Calculated properties

- ReCN in #164: r2SCAN meta-GGA net magnetic moment 0.00 μB/formula unit
- CrTaSe4 in #65: vdW-DF (remark: another spin order may be lower) net magnetic moment 2.85 μB/formula unit